First-principles data

| Compound | Symmetry | Method | Remark | Piezoelectric stress coefficient (e15) [C/m²] | Piezoelectric stress coefficient (e22) [C/m²] | Piezoelectric stress coefficient (e31) [C/m²] | Piezoelectric stress coefficient (e33) [C/m²] |
|---|---|---|---|---|---|---|---|
| KBrO3 | R3m, rhombohedral | r²SCAN | signs depend on the cell's orientation | -0.43 | -0.04 | -0.30 | -0.87 |